First-principles data

Crystal; Space group; Theory; Result
Sn2GeSi; Pmm2; PET-OMat-S (machine-learned potential); "unit cell volume 115.4 Å³; number of atoms in the cell 4"
MgSnGe2As4; Cm; DFT-r2SCAN; unit cell volume (Z = 2) 403.0 Å³
Pb2HfTiO6; P4mm; DFT-PBEsol; "unit cell volume 132.3 Å³; number of formula units Z 1"
LiGaSi2O6; Cc; DFT-r2SCAN; unit cell volume (Z = 4) 726.8 Å³
Na2SiS3; Cmc21; BEEF-vdW; "unit cell volume 585.5 Å³; number of atoms in the cell 24; volume per atom 24.40 Å³"
NbTc2Ge; Fm-3m; DFT-r2SCAN; "unit cell volume 239.2 Å³; number of formula units Z 4"
Cu2FeGeS4; Fmm2; DFT-PBE; "unit cell volume 600.1 Å³; number of atoms in the cell 32"
fluorite-type PtSn2; Fm-3m; DFT (LDA); "unit cell volume (Z = 4) 261.4 Å³; volume per atom 21.79 Å³"